{"formula": "BaCdN₂C₂S₂Cl₂", "sg": "Pm", "xc": "GGA-PBEsol", "unit cell volume [Å³]": 222.3, "number of atoms in the cell": 10}
{"formula": "Ta2WB6", "sg": "R-3m", "xc": "r²SCAN", "unit cell volume (hexagonal axes, Z = 3) [Å³]": 244.3}